{"compound": "B-type AlP3O9", "space_group": "P21/c", "method": "r²SCAN shifted to the HSE06 gap", "direct absorption edge (α = 1 μm⁻¹) [eV]": 8.90, "calculated absorption threshold measured from the band-gap energy [eV]": 0.97, "direct absorption edge (α = 10 μm⁻¹) [eV]": 9.72, "direct contribution to the absorption coefficient at 589 nm [per μm]": 0.00, "ideal solar cell efficiency η (thickness L = 0.5 μm, direct absorption) [%]": 0.0}
{"compound": "FeCo2Ni", "space_group": "Cmme", "method": "r²SCAN", "bare Drude plasma energy [eV]": 6.66, "minimum unscreened ħω_p over polarizations [eV]": 6.59, "energy of the lowest plasmon mode [eV]": 11.97, "negative of the ratio of the real to the imaginary part of the permittivity at 633 nm": 0.34, "total solar absorptance of an opaque surface [%]": 32, "VLT (10 nm film) [%]": 20}
{"compound": "tungstenite (tungsten disulfide)", "space_group": "#194", "system": "H_{i}-v_{W} complex", "method": "r²SCAN", "pair binding energy for v_{W}^{-} + H_{i}^{+} → (v_{W}–H_{i})^{0} (isolated defects minus complex) [eV]": 1.63, "pair binding energy for v_{W}^{2-} + H_{i}^{+} → (v_{W}–H_{i})^{-} (isolated defects minus complex) [eV]": 2.09, "pair binding energy for v_{W}^{2-} + H_{i}^{0} → (v_{W}–H_{i})^{2-} (isolated defects minus complex) [eV]": 2.22}
{"compound": "baddeleyite-type NbON", "space_group": "P21/c", "method": "r²SCAN", "square root of the a-axis mean-square displacement of Nb at 298 K [Å]": 0.050, "rms displacement of Nb along the b axis at 298 K [Å]": 0.049, "rms thermal displacement of Nb atoms parallel to c at 298 K [Å]": 0.049, "square root of the a-axis mean-square displacement of O at 298 K [Å]": 0.065, "rms displacement of O along the b axis at 298 K [Å]": 0.074, "rms thermal displacement of O atoms parallel to c at 298 K [Å]": 0.073}
{"compound": "ZrTaRh2", "space_group": "#38", "method": "r²SCAN", "cell volume per atom [Å³ per atom]": 17.0}
{"compound": "CaZn2GaSi", "space_group": "#107", "method": "HSE", "wavenumber of the lowest-lying optical phonon at the Brillouin zone centre (negative if imaginary) [cm⁻¹]": 90.71}
{"compound": "LuCo2Ge2", "space_group": "#139", "system": "+3% uniaxial strain along [001], other dimensions held", "method": "HISS", "wavenumber of the lowest-lying optical phonon at the Brillouin zone centre (negative if imaginary) [cm⁻¹]": 100.7}
{"compound": "RuBiSb", "space_group": "P21/c", "method": "r²SCAN", "energy above hull (E_hull) [meV atom⁻¹]": 42, "cohesive energy (E_coh) [eV atom⁻¹]": 3.81, "density ρ [g/cm^3]": 10.5, "formation energy with SOC [eV atom⁻¹]": -0.069}
{"compound": "NpV2O6", "space_group": "#12", "method": "HSE", "calculated minimum direct band gap [eV]": 2.51}
{"compound": "LiPt2CdH", "space_group": "#123", "method": "r²SCAN", "Li-site Vzz [×10²¹ V/m²]": -0.05, "EFG asymmetry (Li)": 0.00, "magnitude of the Li quadrupole coupling constant [MHz]": 0.046, "position of the highest-frequency peak in the lithium NQR spectrum [MHz]": 0.023, "Cd-site Vzz [×10²¹ V/m²]": -9.74, "EFG asymmetry (Cd)": 0.00}
{"compound": "Zn2PbSe4", "space_group": "#82", "method": "LDA", "remark": "doubtful: it includes the strain energy of another functional's geometry", "heat of formation [eV atom⁻¹]": -0.36}
{"compound": "ZrSn4S10", "space_group": "#12", "system": "nanosheet, 1 layer", "method": "LDA", "VBM depth below vacuum [eV]": 6.68}